{"formula": "Y3Pd6Al2", "sg": "Im-3m", "xc": "DFT (r2SCAN)", "net magnetization [Bohr magnetons per atom]": 0.00}
{"formula": "lanthanum stannate", "sg": "Fd3̄m, No. 227", "case": "T/K = 600", "xc": "DFT (r2SCAN)", "cubic force at classical thermal amplitudes (% of harmonic)": 20, "percentage of the inverse lifetime of heat-carrying phonons due to four-phonon collisions": 9, "wave-like tunneling share of κL in percent": 15}
{"formula": "CaNdCo₃", "sg": "Cmc2₁, No. 36", "xc": "DFT (r2SCAN)", "remark": "4f moments left out", "net magnetization [Bohr magnetons per atom]": 0.00}
{"formula": "In₈P₃AsSb₄", "sg": "Pm, No. 6", "case": "Va(In) (q = 0) (site 3 of 8), 32-atom supercell, referenced to the pure elements", "xc": "r2SCAN+SOC", "remark": "doubtful: it includes the strain energy of another functional's geometry", "formation enthalpy [eV]": 3.09}
{"formula": "ScRh₂Al (100) surface", "sg": "Fm3̄m, No. 225", "case": "2 Rh termination above ScAl", "xc": "DFT (r2SCAN)", "work function [eV]": 4.04}
{"formula": "Al₂OTe₂", "sg": "Imm2, No. 44", "xc": "hybrid DFT (HSE06)", "calculated smallest valence-to-conduction band gap at the same k-point [eV]": 3.308, "modulus of rigidity (Hill average) [GPa]": 15.75, "VRH-averaged elastic modulus E [GPa]": 37.62, "νH": 0.194, "aggregate compressional wave velocity VP [km/s]": 3.341, "shear sound speed (polycrystalline) [km/s]": 2.059}
{"formula": "LiInTe2", "sg": "Pna21", "xc": "r2SCAN+rVV10", "E_f [eV/atom]": -0.74}
{"formula": "YNiIn5", "sg": "P4/mmm", "xc": "WC", "calculated energy band gap [eV]": 0.00}
{"formula": "La₃MgIr", "sg": "P1̄, No. 2", "xc": "DFT (r2SCAN)", "bulk elastic modulus [GPa]": 26}
{"formula": "Hg₂V₃Br₈", "sg": "C2/m, No. 12", "xc": "r2SCAN+U+rVV10", "density of electronic states at εF [per eV per atom]": 0.33}
{"formula": "YGa₃Al₂ (101̄0) surface", "sg": "P3̄m1, No. 164", "case": "7.8 Å thin film", "xc": "r2SCAN+SOC", "work function [eV]": 4.36}
{"formula": "V₂TiWS₈", "sg": "Pmm2, No. 25", "xc": "rVV10", "mean atomic volume [A^3/atom]": 18.5}
{"formula": "amorphous La2O3", "case": "electrons trapped by the film itself, mean over sites", "xc": "DFT (r2SCAN)", "remark": "the same calculation in HSE06 failed its lab check; a learned potential made the glass", "(0/-) thermodynamic transition level above the valence band edge [eV]": 3.35, "(-/2-) thermodynamic transition level above the valence band edge [eV]": 3.76, "(0/2-) thermodynamic transition level above the valence band edge [eV]": 3.55}
{"formula": "K₃Tb₂ErO₆", "sg": "C2/m, No. 12", "xc": "DFT (r2SCAN)", "K 3p orbital occupancy per atom": 6.0, "K 3p-band center vs. VBM (occupied states) [eV]": -12.21, "Tb 5d orbital occupancy per atom": 1.3, "Tb 5d-band center vs. VBM (occupied states) [eV]": -1.63, "Er 5d orbital occupancy per atom": 1.2, "Er 5d-band center vs. VBM (occupied states) [eV]": -1.61}
{"formula": "Na₆Si₃OS₈", "sg": "P2₁/c, No. 14", "xc": "PBE0", "a [Å]": 6.837, "cell length b [Å]": 14.394, "c lattice constant [Å]": 17.575, "angle between the a and c axes [degrees]": 111.62}
{"formula": "MgO(100) [Fm3̄m] covered by NbN(101̄2) [P6̄m2], fit 2", "xc": "r2SCAN+rVV10", "remark": "this method failed a lab check: work of separation", "work per unit area to separate the interface into two free surfaces [J/m^2]": 1.80}